DFT (r2SCAN) run on HgZn3Se2Te2 (Pm) finished: directional harmonic mean hole mass ⟨1/mh*⟩⁻¹ = 0.169 m_0
DFT (r2SCAN) run on monoclinic intermetallic MgPt6Al5 (C2/m, no. 12) finished: plasma frequency = 6.54 eV, root-mean-square Fermi velocity = 9.64 ×10⁵ m/s, resistivity–mean free path product (ρλ) = 12.0 ×10⁻¹⁶ Ω m², smallest principal plasma frequency = 5.07 eV, maximum Drude plasma frequency = 7.54 eV, product of bulk resistivity and mean free path (ρ0λ) along the optimal axis = 9.09 ×10⁻¹⁶ Ω m²
r2SCAN+rVV10 run on rhombohedral TeS2 (R-3m, no. 166) finished: mean atomic volume = 24.9 Å3/atom
r2SCAN+U run on trigonal iron tin iridium oxide (FeSnIrO6) (P-31c, no. 163) finished: elastic stiffness C11 = 329 GPa, elastic stiffness C12 = 174 GPa, elastic stiffness C13 = 131 GPa, elastic stiffness C33 = 210 GPa, elastic stiffness C44 = 92.1 GPa, elastic stiffness C15 = -12.0 GPa
HSE06 + spin-orbit coupling run on SrWON2 (P1) finished: 900 K intrinsic carrier concentration = 3.2e+16 cm^-3
hybrid DFT (HSE06) run on abrupt SiO2/Si(001) interface containing interstitial potassium, 1.69·10¹⁴ at./cm² (remark: a lone dopant may differ; an idealized interface; this method failed its lab check) finished: E_seg (from bulk Si) = -4.31 eV
DFT (LDA) run on CuAu-ordered AlGaN2 finished: computed VBM–CBM gap = 2.83 eV
DFT (r2SCAN) run on cubic intermetallic LaYIrPd (F-43m, no. 216) finished: CIE L* = 74, color coordinate a* = 5, CIE b* = 1, CIELAB chroma C* = 5
r2SCAN+rVV10 run on Fm-3m Al(111) on P63/mmc Li3P(0001) finished: shortest interatomic distance across the interface = 2.48 Å, interface dipole barrier = 1.84 eV
DFT (r2SCAN) run on bixbyite In2O3, pair made of a Zn dopant on an In site and F at an interstitial site (remark: Zn_In–F_i can rearrange into a lower defect; F_i can rearrange into a lower defect) finished: complex binding energy (Zn_{In}′ + F_{i}^× → (Zn_{In}-F_{i})′, energy cost of separating the pair) = 0.45 eV, complex binding energy (Zn_{In}′ + F_{i}′ → (Zn_{In}-F_{i})′′, energy cost of separating the pair) = -0.28 eV
DFT (r2SCAN) run on Sr5CoP4 (C2/m) finished: largest atomic magnetic moment = 1.97 μ_B, saturation magnetic polarisation Js = 0.00 T, energy of the lowest non-ferromagnetic order relative to the ferromagnetic state = -18 meV per magnetic atom
r2SCAN and r2SCAN+rVV10 run on monoclinic Sn4SeS3 (Pm, no. 6) (remark: signs depend on the cell's orientation) finished: r51 Pockels coefficient = 0.51 pm/V, r53 Pockels coefficient = 0.43 pm/V, r42 Pockels coefficient = 0.40 pm/V, r31 Pockels coefficient = -0.23 pm/V
r2SCAN + spin-orbit coupling run on rhombohedral zirconium bromide (ZrBr) (R-3m, no. 166) (remark: The undoped crystal's own electrons and holes change the coefficient by 10 μV/K or more up to 10²⁰ per cm³ at 300 K, up to 10²⁰ at 600 K and up to 10²⁰ at 900 K, and the second set's often at heavier doping and lower temperature too. Those values, of which some even have their sign reversed, hang on the gap, and on giving electrons and holes the same relaxation time. r2SCAN usually makes a gap too narrow. HSE06 gives these bands a gap of 0.13 eV) finished: 300 K intrinsic carrier concentration = 9.1e+19 cm^-3, 600 K intrinsic carrier concentration = 2.1e+20 cm^-3, 900 K intrinsic carrier concentration = 3.3e+20 cm^-3
DFT (r2SCAN) run on tetragonal zirconium platinum indium antimonide (Zr2Pt2InSb) (I-42d, no. 122) finished: root-mean-square displacement of Zr along one axis at 298 K = 0.064 Å, root-mean-square displacement of Pt along one axis at 298 K = 0.066 Å, root-mean-square displacement of In along one axis at 298 K = 0.070 Å, root-mean-square displacement of Sb along one axis at 298 K = 0.067 Å
DFT (r2SCAN) run on Pd2Si on GaP(110) finished: interfacial energy σ = 1.20 J/m²
DFT (r2SCAN) run on monoclinic strontium scandium oxide (Sr2Sc2O5) (C2/m, no. 12) finished: enthalpy of formation = -3.41 eV per atom